| Formula | Symmetry | Method | Result |
|---|---|---|---|
| NiWSe4 | P2/c | DFT (PBEsol) | atomic volume 18.5 Å3/atom |
| CuC2N3 | Cmcm | G0W0+BSE | binding energy E_b of the lowest-energy direct exciton 0.495 eV; excitation energy of the lowest-lying bright excitonic state 3.069 eV; n_BSE(589 nm) 2.449 |
| Tl3Br7Cl | Cm | r²SCAN+rVV10 | E_form -0.59 eV per atom |
| PtFrP | P21/c | r²SCAN+rVV10 | Bader volume averaged over Fr sites 37.6 Å^3; Bader volume averaged over Pt sites 25.6 Å^3; Bader volume averaged over P sites 23.2 Å^3 |